When trigonal titanium cobalt nickel antimonide (TiCoNi2Sb4) (P-3m1) is calculated with r²SCAN+rVV10 (remark: the magnetic order is undecided), the total magnetization per formula unit is 0.00 μ_B.
We ran r²SCAN+rVV10 on triclinic B9C2N9 (P1) and found that its M_tot is 0.00 μB per formula unit.
We ran r²SCAN on Co2Ni3Cu (P-3m1) and found that its magnetic moment is 5.70 μB per formula unit.
We ran r²SCAN on Sc5C2S3 (R-3m) and found that its magnetic moment is 0.00 μB/formula unit.
When Ca3LaBiTe3 (P4/mmm) is calculated with r²SCAN, the net moment is 0.00 μB/formula unit.
When monoclinic strontium gold arsenide (Sr2AuAs) (P2_1/m) is calculated with r²SCAN, the net magnetic moment is 0.00 μB per formula unit.
We ran r²SCAN on hexagonal scandium niobium oxide (ScNb3O6) (P6_322) and found that its magnetic moment per formula unit is 0.00 μB.
We ran r²SCAN on trigonal Ba-Fe-Co-Sn compound BaFe6Co6Sn6 (P-3) and found that its total magnetic moment is 27.24 μB/formula unit.
When orthorhombic barium calcium iridium oxide (BaCa2IrO5) (Immm) is calculated with r²SCAN, the net magnetic moment is 0.00 μB per formula unit.
When In2RuO5 (Pnma) is calculated with r²SCAN, the total magnetic moment per formula unit is 0.00 μB.
We ran r²SCAN on Ta2NbMn3 (P-3m1) and found that its net moment per formula unit is 0.00 μB.
When anti-Th3P4-type Bi3Nd4 is calculated with r²SCAN (remark: 4f moments left out), the total spin moment is 2.55 μB per formula unit.
When RbNaSb2O6 (P-31m) is calculated with r²SCAN+rVV10, the total magnetic moment per formula unit is 0.00 μB.
When tetragonal cesium thallium fluoride (Cs2TlF5) (P4/mmm) is calculated with r²SCAN, the net moment per formula unit is 0.00 μB.
When K2Ni2Mo3O12 (P21/c) is calculated with r²SCAN+U, the total magnetic moment is 0.00 μB per formula unit.
When orthorhombic terbium copper tin germanide (Tb3Cu4Sn2Ge2) (Immm) is calculated with r²SCAN (remark: 4f moments left out), the magnetic moment per formula unit is 0.00 μB.